Within DFT (PBEsol), the Ni-Pt-Cu compound NiPtCu₁₂ [No. 2] is found to have a conventional cell volume (14 atoms) of 161.7 Å³ and a volume per atom of 11.55 Å³. Within DFT (r2SCAN), Sr₃SnCl₈ (strontium tin chloride) [No. 139] is found to have a cell volume V (24 atoms) of 677.0 Å³. Within PET-MAD-S 1.6 (machine-learned potential), Li₂PbGeSe₄ [No. 82] is found to have a unit cell volume of 446.4 Å³, a number of atoms in the cell of 16 and a volume per atom of 27.90 Å³. Within DFT (LDA), HfTiGe₂ (hafnium titanium germanide) [No. 65] is found to have a cell volume of 132.6 Å³ and a number of formula units Z of 2. Within MACE-MPA-0 (machine-learned potential), Ca3GeO [Imma] is found to have a volume of the unit cell of 434.5 Å³, a number of atoms in the cell of 20 and a volume per atom of 21.73 Å³. WSSe [No. 6] was studied in r2SCAN+D3(BJ), where its volume of the conventional unit cell (6 atoms) equals 115.6 Å³. Th(CO₃)(TeO₃) [No. 14] was studied in DFT (r2SCAN), where its unit cell volume equals 559.1 Å³ and its number of formula units Z equals 4. BiSbS₄ [No. 187] was studied in PET-MAD-S 1.6 (machine-learned potential), where its unit-cell volume equals 140.7 Å³ and its number of atoms in the cell equals 6. Within r2SCAN+rVV10, BiGaSe₃ (bismuth gallium selenide) [No. 40] is found to have a cell volume of 578.6 Å³, a number of formula units Z of 4 and a volume per atom of 28.93 Å³. TiCoGe₂Si₂ [No. 160] was studied in SCAN+rVV10, where its conventional cell volume (hexagonal axes) equals 271.4 Å³ and its number of formula units Z equals 3. Within HSE06+D3, SrCaI₄ (strontium calcium iodide) [No. 10] is found to have a unit-cell volume of 268.4 Å³ and a number of formula units Z of 1. Within DFT (r2SCAN), YMnCoB₂ (yttrium manganese cobalt boride) [No. 119] is found to have a unit cell volume (Z = 2) of 121.4 Å³ and a volume per atom of 12.14 Å³. Within DFT (r2SCAN), ZnF₂ (zinc fluoride) [No. 141] is found to have a conventional cell volume of 153.4 Å³, a number of atoms in the cell of 12 and a volume per atom of 12.78 Å³. In₃Al₂GaN₅As [No. 8] was studied in PET-OMat-S (machine-learned potential), where its unit cell volume equals 362.0 Å³ and its number of atoms in the cell equals 24. the Mn-Fe-Co-Ni compound MnFeCo₃Ni₃ [No. 115] was studied in MEAM (force field), where its cell volume V (8 atoms) equals 90.05 Å³ and its volume per atom equals 11.26 Å³. Within PET-MAD-S 1.6 (machine-learned potential), ZrSnH₃ (zirconium tin hydride) [No. 63] is found to have a volume of the conventional unit cell (20 atoms) of 240.7 Å³ and a volume per atom of 12.03 Å³. Within r2SCAN+rVV10, Cu₂CdSnTe₄ (copper cadmium tin telluride) [No. 121] is found to have a volume of the conventional unit cell (Z = 2) of 475.6 Å³. In₅AlP₆ (indium aluminum phosphide) [No. 146] was studied in PET-OMAD-S (machine-learned potential), where its unit cell volume (hexagonal axes) equals 881.7 Å³ and its number of atoms in the cell equals 36. the Sr-Nb-Ir compound SrNb₂Ir₂ [No. 139] was studied in hybrid DFT (HSE06), where its unit cell volume (10 atoms) equals 210.4 Å³. Cs₂ZnSnTeSe₃ [No. 8] was studied in hybrid DFT (HSE06), where its unit cell volume equals 559.7 Å³, its number of atoms in the cell equals 16 and its volume per atom equals 34.98 Å³. Within DFT (r2SCAN), FeSc₁₅O₂₄ (iron scandium oxide) [No. 148] is found to have a unit-cell volume (hexagonal axes, Z = 3) of 1416 Å³. Mg₂CdZn₂O₅ (magnesium cadmium zinc oxide) [No. 160] was studied in PET-OMat-S (machine-learned potential), where its unit cell volume (hexagonal axes) equals 395.2 Å³ and its number of formula units Z equals 3. Within DFT (PBEsol), Au₂InBSe₄ [No. 82] is found to have a unit-cell volume of 361.9 Å³ and a number of atoms in the cell of 16. ZnGaNbW₂O₈ [No. 36] was studied in hybrid DFT (HSE06), where its unit-cell volume (Z = 4) equals 570.4 Å³. Al₂SnSi₃O₁₁ [No. 1] was studied in HSE06+D3(BJ), where its volume of the unit cell (Z = 1) equals 224.1 Å³. tetragonal LaC₂ [No. 139] was studied in SevenNet-0 (machine-learned potential), where its unit cell volume equals 102.7 Å³ and its number of atoms in the cell equals 6. Within DFT (PBEsol), WMoC2 [Pmm2] is found to have a conventional cell volume (4 atoms) of 40.88 Å³. HfTaO3N [P21] was studied in DFT (r2SCAN), where its cell volume (Z = 2) equals 133.8 Å³. Within DFT (PBE), MnNbF₆ (manganese niobium fluoride) [No. 225] is found to have a cell volume V (32 atoms) of 556.2 Å³. Within DFT (PBE), AlSb (aluminum antimonide) is found to have a conventional cell volume (Z = 4) of 240.4 Å³. PbAuInO5 [P3m1] was studied in r2SCAN+rVV10, where its unit cell volume equals 104.0 Å³, its number of formula units Z equals 1 and its volume per atom equals 13.00 Å³. Within rev-vdW-DF2, HfPtSe₄ (hafnium platinum selenide) [No. 10] is found to have a conventional cell volume of 142.1 Å³, a number of atoms in the cell of 6 and a volume per atom of 23.68 Å³.